Simulation summary

| formula | symmetry | functional | conventional cell volume [Å³] | number of formula units Z |
|---|---|---|---|---|
| Cd2Hg2SeTe3 | P3m1 | BEEF-vdW | 290.1 | 1 |